Nb2AlC MAX phase (P63/mmc) by DFT (PBE) -> volume 14.6 Å³ per atom
triclinic Lu(OH)Br2 (P-1) by r²SCAN+D4 -> exfoliation energy 10.1 meV/Å²
monoclinic Rb4Cu2Fe4O9 (C2) by r2SCAN meta-GGA -> largest atomic moment 3.49 μB, magnetisation 0.00 T, lead of parallel spins over the best other order -427 meV per magnetic atom
tetragonal GdMg4Au4 (I4/mmm) by r2SCAN meta-GGA -> bulk modulus 79 GPa
CuAu-ordered GaP0.5As0.5 (P-4m2), +2.25% isotropic strain within the (001) plane by GFN1-xTB (tight binding) -> energy relative to the unstrained cell 6.404 meV/atom, mean in-plane stress, positive in tension 1.951 GPa
RuSe2 (P42/mnm) by r2SCAN meta-GGA -> theoretical band gap 0.00 eV [expt.: RuSe2 (Pa-3): optical gap = 1.0 eV (300 K, direct)]
monoclinic KAsS2 (Cc) by r²SCAN+rVV10 -> volume 28.0 Å³ per atom
rhombohedral CaCoF6 (R-3) by r2SCAN meta-GGA -> density 3.38 g/cm³, energy above competing phases -53 meV/atom, cohesive energy 4.29 eV/atom
rhombohedral PbFe2SnO6 (R3) by WC -> largest spin moment on one atom 3.474 μB
LaLuV2O8 (I-4m2) by HSE06 hybrid DFT (remark: doubtful: it includes the strain energy of another functional's geometry) -> energy of mixing from LuVO4 and LaVO4 in the I41/amd structure 25.49 meV/atom
tetragonal BaZnPo2 (I4/mcm) by r²SCAN+rVV10 -> volume 33.4 Å³ per atom
w-BN (P63mc), -2.4% biaxial strain in the (10-10) plane by DFT (PBEsol) -> theoretical band gap 4.89 eV [expt.: unstrained BN (hexagonal, P63/mmc): band gap = 5.9 eV (direct)]
WSe2, doped with 10^19.6 cm⁻³ Nb, grown at 740 °C with anion share 0.7 by VASP (PBEsol with hybrid band edges) -> log10 of the holes per cm³ 18.76, acceptor level 0.139 eV, log10 of the solubility per cm³ 20.51, supersaturation -0.478 eV
orthorhombic Ta2WSiC (Cmcm) by r2SCAN meta-GGA -> density 14.09 g/cm³, energy above competing phases 99 meV/atom, cohesive energy 7.68 eV/atom, states at Fermi level 0.48 per eV per atom
BaAuBi (P63/mmc) by r2SCAN meta-GGA -> density 9.10 g/cm³, energy above competing phases -95 meV/atom, cohesive energy 3.51 eV/atom, states at Fermi level 0.04 per eV per atom
orthorhombic TlPO3 (Pnma) by r²SCAN+rVV10 -> net moment 0.00 μB per atom
HfSnGeSi3N8 (Pm), at 6 GPa by WC -> mean electron mass 0.43 electron masses
Hg2SSe (P3m1) by PBEsol0 (remark: doubtful: the run may have ended in a false, metastable or unconverged electronic or spin state) -> theoretical band gap 0.00 eV
tetragonal TiSiO4 (I-4), fixed GeSiO4 cell by r2SCAN meta-GGA (remark: doubtful) -> hole mass (harmonic mean over directions) 4.650 m_e
tetragonal ordered In0.5Al0.5Te (I4/mcm) by r²SCAN+rVV10 -> density 5.44 g/cm³, energy above competing phases -9 meV/atom, cohesive energy 3.30 eV/atom
wurtzite GeC, +2% isotropic strain within the (0001) plane by DFT (PBEsol) -> strain normal to the (0001) plane -0.444 %
tetragonal BaIn4 (I4/mmm) by DFT (PBEsol) -> volume 29.3 Å³ per atom
hexagonal NbB2, [0001] axis strained by +1%, remaining dimensions unchanged by rev-vdW-DF2 (remark: without LO-TO splitting) -> top optical phonon 810 cm⁻¹
fcc Ca by r2SCAN meta-GGA -> net moment 0.00 μB per atom